Crystal & Symmetry & Method & Result \\
\hline
CaLaCo4As4 & P4/mmm & DFT-PBEsol & volume of the unit cell 162.1 Å³; number of formula units Z 1 \\
YIr3Ga2 & P6mm & DFT-r2SCAN & volume of the unit cell 102.9 Å³; number of formula units Z 1 \\
SnGeN2 & Ima2 & DFT-PBEsol & volume of the unit cell 221.0 Å³; number of atoms in the cell 16; volume per atom 13.82 Å³ \\
PbS & P63mc & rev-vdW-DF2 & unit cell volume 108.1 Å³; number of formula units Z 2; volume per atom 27.03 Å³ \\